Within r2SCAN+rVV10, PbCeCu2Cl8 [P-1, No. 2] is found to have a formation energy relative to the convex hull of 79 meV per atom, an E_coh of 3.70 eV/atom, a DOS at EF of 0.78 per eV per atom, a bare electronic specific heat coefficient γ of 22.1 mJ/(mol K²), a crystal density of 3.97 g/cc and a spin-orbit-corrected formation energy per atom of -1.492 eV/atom.